[r2SCAN+rVV10] monoclinic SeOF2 (space group P21): conventional cell volume (16 atoms) = 216.6 Å³
[HSE06 hybrid DFT] orthorhombic Ba3WN4 (space group Pbca): cell volume V (64 atoms) = 1391 Å³
[r2SCAN meta-GGA] tetragonal PtInSi (space group P4/nmm): unit-cell volume (6 atoms) = 111.7 Å³
[vdW-DF3-opt2] Hg4S2SeTe (space group R3m): conventional cell volume (hexagonal axes) = 706.9 Å³, number of formula units Z = 3, volume per atom = 29.45 Å³